TiCrMn2 (Fm-3m) by DFT (r2SCAN) => formation energy -0.04 eV/atom
Ca2CuAlO5 (calcium copper aluminum oxide) (Ima2) by DFT (r2SCAN) => formation energy -2.55 eV/atom
HfRu2B2 (hafnium ruthenium boride) (I4/mmm) by BEEF-vdW => formation energy -0.44 eV/atom
TiO(NO3)2 (P21/m) by r2SCAN+U+rVV10 => formation energy -1.18 eV/atom
Cd5S2Se2Te (I-4m2) by DFT (LDA) (remark: doubtful: it includes the strain energy of another functional's geometry) => formation energy -0.53 eV/atom
Fr2PuI6 (francium plutonium iodide) (Fm-3m) by r2SCAN+rVV10 => formation energy -1.45 eV/atom
Y3O (yttrium oxide) (R-3c) by DFT (r2SCAN) => formation energy -1.51 eV/atom
intermetallic RuRh2Pt (I-4m2) by DFT (LDA) => formation energy 0.00 eV/atom
Ti6Ga2BC (C2/m) by hybrid DFT (HSE06) => formation energy -0.66 eV/atom
As2Se2S (C2/m) by r2SCAN+rVV10 => formation energy -0.12 eV/atom
intermetallic La4Mg (I4/mmm) by DFT (r2SCAN) => formation energy -0.07 eV/atom
CuAlF6 (copper aluminum fluoride) (R-3) by DFT (r2SCAN) => formation energy -2.73 eV/atom
MgRh2Ge2 (magnesium rhodium germanide) (I4/mmm) by DFT (r2SCAN) => formation energy -0.51 eV/atom
intermetallic BaCaAu2In (I-4m2) by DFT (r2SCAN) => formation energy -0.73 eV/atom
intermetallic Ti2MnFePt4 (Cmmm) by r2SCAN+rVV10 => formation energy -0.82 eV/atom
C10H10N2O (P-1) by r2SCAN+rVV10 => formation energy -0.10 eV/atom